Computed values

Compound  Space group  Theory  Result
Ag$_{3}$Cu$_{8}$AuO$_{6}$  C2/m  Boltzmann equation in r²SCAN+U  off-diagonal share of the phonon thermal conductivity at 300 K in an r2SCAN+U BTE calculation 27.07 %; ratio of κ$_{ph}$ along the most conductive direction to that along the least conductive (300 K, Boltzmann equation, r²SCAN+U) 1.45; lattice thermal conductivity along the least conductive direction at 300 K (BTE, r2SCAN+U) 0.93 W/m-K; mean relative phonon linewidth at 300 K (BTE, r2SCAN+U) 5.60 %; Tr(κ$_{ph}$)/3 at 300 K from the phonon Boltzmann equation at the r2SCAN+U level 1.15 W/m-K
columbite copper niobate  -  Boltzmann equation in r²SCAN+U  off-diagonal share of the phonon thermal conductivity at 300 K in an r2SCAN+U BTE calculation 14.35 %; mean relative phonon linewidth at 300 K (BTE, r2SCAN+U) 1.99 %
calcite-type vanadium borate  -  Boltzmann equation in r²SCAN+U  off-diagonal share of the phonon thermal conductivity at 300 K in an r2SCAN+U BTE calculation 0.90 %; mean relative phonon linewidth at 300 K (BTE, r2SCAN+U) 0.57 %
CoPO$_{4}$ (cobalt(III) phosphate)  Cc  Boltzmann equation in r²SCAN+U  off-diagonal share of the phonon thermal conductivity at 300 K in an r2SCAN+U BTE calculation 33.98 %; average frequency-normalised phonon broadening at 300 K at the r2SCAN+U level 7.3 %